DFT results

Task: estimate the r2SCANh result for AgBO₂ (I4̄2d) (remark: doubtful: it includes the strain energy of another functional's geometry).
Answer: total energy with respect to the C2/m structure 45.98 meV/atom